Simulation summary

According to r2SCAN+rVV10 with HSE06 band edges, the Ta2Si(101) (I4/mcm)/MgO(100) (Fm-3m) contact (remark: this method failed a lab check: a barrier's change between two metals on one substrate) has an electron barrier of 2.32 eV and a hole barrier of 4.37 eV.

According to r2SCAN+U+rVV10, Hg3MnS2F6 (#164) has a mean spins with what they induce (Mn) of 3 μB.

At the r2SCAN level, intermetallic Sc4CoZnGa2 (#166) (remark: doubtful: it includes the strain energy of another functional's geometry) shows a formation energy of -0.56 eV/atom.

According to r2SCAN with HSE06 band edges, Ti on Al's site in wurtzite AlAs (P63mc) has a transition level above valence band (+1/0) of 0.91 eV, a transition level below conduction band (+1/0) of 1.49 eV, a transition level above valence band (0/-1) of 1.70 eV and a transition level below conduction band (0/-1) of 0.70 eV.

According to r2SCAN+rVV10 with HSE06 band edges, a vacancy on the H sublattice (VH) in C6H11N3 (#15) (8f site, fractional coordinates 0.25, 0.42, 0.23) has a transition level above valence band (+1/0) of 2.08 eV, a transition level below conduction band (+1/0) of 3.29 eV, a transition level above valence band (0/-1) of 4.23 eV and a transition level below conduction band (0/-1) of 1.14 eV.

According to r2SCAN, a (101) slab of intermetallic CrAu4 (#87) (outermost layer Au, subsurface Au and Cr) has a moment within spheres of topmost atoms (Cr) of 3.79 μB.

According to PBEsol, zirconium cobalt germanide (ZrCoGe) (#194) has a formation energy of -0.66 eV/atom.

At the r2SCAN+U level, orthorhombic YMnO3 (Pnma) (at 300 K) shows a median free path (heat carriers) of 26 nm, a median speed (heat carriers) of 3.4 km/s and a median lifetime (heat carriers) of 6.5 ps.

According to r2SCAN+rVV10 shifted to the HSE06 gap, barium palladium chloride (BaPdCl6) (#15) has a theoretical onset above band gap of 0.16 eV, an onset of direct absorption at 10 per μm of 2.63 eV, a direct absorption at 589 nm of 0.00 per μm and an efficiency of an ideal solar cell 0.5 μm thick by direct absorption of 11.8 %.

According to r2SCAN+rVV10, Pm-3m ZrIr3(110) on Im-3m W(110) has a work of separation of 5.90 J/m², a shortest distance across of 2.52 Å and a contact potential of -0.218 eV.

At the r2SCAN level, CsZnBi2 (I4/mmm) shows a magnetic moment of 0.00 μB/atom.

According to r2SCAN, CaC4O4 (#141) has a highest phonon frequency of 2279 cm-1, a mean phonon frequency of 608 cm-1, a Debye temperature of the mean phonon frequency of 1167 K, a widest phonon gap of 618 cm-1, a zero point energy of 113.1 meV/atom and an isochoric specific heat at 298 K of 0.910 J/(g K).

At the r2SCAN + spin-orbit coupling level, holes in Li4Ca(BO3)2 (#58) (remark: The holes are so heavy that they may hop rather than move in bands, which the calculation assumes) shows a Seebeck coefficient at 900 K (doping 1e+18 per cm³) of 918 μV/K, a Seebeck coefficient at 900 K (doping 1e+19 per cm³) of 720 μV/K, a Seebeck coefficient at 900 K (doping 1e+20 per cm³) of 522 μV/K and a Seebeck coefficient at 900 K (doping 1e+21 per cm³) of 323 μV/K.

According to r2SCAN, HfTi2Ru (Immm) has a bulk modulus of 150 GPa.

According to r2SCAN+rVV10, amorphous Si24Ag20S56 (remark: a learned potential made the glass) has a harmonic heat capacity (500 K) of 0.507 J/(g K) and a harmonic heat capacity (600 K) of 0.516 J/(g K).

At the HSE06 level, Cd on In's site next to Se on P's site in zinc-blende InP (F-43m) shows a net spin moment (charge 0) of 0 μB.